trigonal Sr6Ru3O14 in No. 143 by r2SCAN+rVV10 → modulus of rigidity 20 GPa, tensile modulus 55 GPa
Os3Rh in P-6m2 by r²SCAN → modulus of rigidity 216 GPa, tensile modulus 546 GPa
Y5ZrRh6 in Immm by r²SCAN → modulus of rigidity 32.9 GPa, tensile modulus 90.7 GPa, ν 0.38, D_calc 8.15 g cm⁻³, bulk modulus B 124 GPa, A_U 0.16
rhombohedral MgRh3Si7 in No. 167 by r²SCAN → modulus of rigidity 73.5 GPa, tensile modulus 191 GPa, ν 0.30, D_calc 5.46 g cm⁻³, bulk modulus B 160 GPa, A_U 0.05
rhombohedral K2Mo9S11 in No. 167 by r²SCAN → modulus of rigidity 15.2 GPa, tensile modulus 41.5 GPa, ν 0.37, D_calc 4.74 g cm⁻³, bulk modulus B 49.8 GPa, A_U 7.7
tetragonal Rb3MnF7 in No. 127 by r2SCAN+U → modulus of rigidity 13.8 GPa, tensile modulus 36.0 GPa, ν 0.30, D_calc 3.93 g cm⁻³, bulk modulus B 30.1 GPa, A_U 2.4
tetragonal TaNbO4 in No. 109 by r²SCAN → modulus of rigidity 89.4 GPa, tensile modulus 241 GPa, ν 0.35, D_calc 7.92 g cm⁻³, bulk modulus B 264 GPa, A_U 0.70
rhombohedral Y3In3ZrTe8 in No. 166 by r2SCAN+rVV10 → modulus of rigidity 22.1 GPa, tensile modulus 52.8 GPa, ν 0.19, D_calc 5.63 g cm⁻³, bulk modulus B 28.5 GPa, A_U 0.93